First-principles data

Within PBEsol, Si: silicon with 3 O added and 1 Si removed, structure f0113b is found to have an energy change from the start of -0.37 eV.